Simulation summary

crystal	space group	case	theory	remark	result
AgSO3F	P2_1	point defect Va(F), site at 0.24 0.76 0.62, multiplicity 2, Wyckoff letter a	DD-RSH-CAM	further charges may be stable	transition level above valence band (+1/-1) 3.91 eV; transition level below conduction band (+1/-1) 3.46 eV
AlZnBS4	I-4	-	DFT (r2SCAN)	-	bulk over shear modulus 1.89; longitudinal sound speed 6.32 km/s; transverse sound speed 3.52 km/s; mean sound speed 3.92 km/s; Debye temperature 440 K; minimum lattice thermal conductivity 1.1 W/(m K)
AgCuZnSnSe4	I-4	Zn vacancy, in the growth that favours it most	r²SCAN+rVV10 with HSE06 band edges	further charges may be stable	formation energy with Fermi level at valence band top (charge -1) 1.58 eV; formation energy with Fermi level at valence band top (charge -2) 1.84 eV
CdZnS2	P-4m2	-	DFT (r2SCAN)	-	highest polar longitudinal frequency 320 cm-1
CaCu2Ge2	I4/mmm	-	DFT (r2SCAN)	-	colour CIELAB (L*) 67; colour CIELAB (a*) 3; colour CIELAB (b*) -5; colour CIELAB (C*) 6
Y2RuZn6	P-3m1	-	DFT (r2SCAN)	-	resistivity times mean free path along worst axis 17.9 ×10⁻¹⁶ Ω m²
BiCs2Sb	P2_12_12_1	-	DFT (r2SCAN)	-	density 4.95 g/cm³; energy above competing phases 8 meV/atom; cohesive energy 2.12 eV/atom
La(111) on Al2O3(100) (β-gallia structure)	-	-	r²SCAN+rVV10	this method failed its lab check	work of separation 0.76 J/m²; work of adhesion (at most twice the metal's surface energy) 0.76 J/m²; contact angle 96 degrees
CoCu2Se4	Imma	-	hybrid DFT (HSE06)	-	theoretical band gap 0.0 eV
NpCoKS3	P2_1/m	-	DFT (r2SCAN)	-	largest spin moment within a sphere 3.18 μB
SrI4	P-1	-	B3LYP	-	theoretical widest gap near the Fermi level 2.648 eV; theoretical gap between filled and empty levels 2.648 eV
ordered Ba0.2Ca0.8Se	C2/m	T = 300 K	r²SCAN+rVV10	-	lattice thermal conductivity 4.3 W/(m K); isotopically pure lattice thermal conductivity 4.4 W/(m K); lattice thermal conductivity in 100 nm grains 2.9 W/(m K); lattice thermal diffusivity 3.0 mm²/s; isochoric heat capacity 1.43 MJ/(m³ K); heat capacity weighted anharmonic linewidth percent of frequency 1.2